We ran HSE06 on InN₄ScY₂ (Fmmm) and found that its conventional cell volume is 846.9 Å³ and its number of formula units Z is 8.

We ran r2SCAN+U on Cr₂F₆Rb (P2/m) and found that its unit cell volume (Z = 5) is 647.1 Å³.

We ran HSE06 on FeMg₂O₃ (P3̄m1) and found that its volume of the conventional unit cell (Z = 1) is 57.30 Å³.

We ran SevenNet-l3i5 (machine-learned potential) on Pt2Mo-type MoNi₂ and found that its volume of the conventional unit cell is 74.49 Å³ and its number of formula units Z is 2.

We ran r2SCAN+U+rVV10 on MgO₅V₂ (Cmcm) and found that its cell volume V is 400.3 Å³, its number of atoms in the cell is 32 and its volume per atom is 12.51 Å³.

We ran r2SCAN+D3(BJ) on S₃Se₇V₂Zr₃ (P3m1) and found that its unit cell volume (15 atoms) is 336.4 Å³ and its volume per atom is 22.43 Å³.

When BeSb₂ (P3̄m1) is calculated with r²SCAN, the volume of the conventional unit cell (6 atoms) is 156.7 Å³ and the volume per atom is 26.11 Å³.

When MnP-type NiSi (Pnma) is calculated with PBE, the volume of the unit cell (8 atoms) is 97.76 Å³.